Computed values

MACE-MPA-0 (machine-learned potential) run on C15 Ir2Y [Fd-3m] finished: cell volume V (24 atoms) = 436.3 Å³, volume per atom = 18.18 Å³
PET-OMat-S (machine-learned potential) run on Ca3NAs [Pnma] finished: volume of the unit cell (20 atoms) = 434.2 Å³
DFT-PBEsol run on Ti2WCu6 [P6/mmm] finished: volume of the unit cell = 114.2 Å³, number of atoms in the cell = 9
WC run on Cu2Ge [Fm-3m] finished: unit-cell volume = 178.1 Å³, number of formula units Z = 4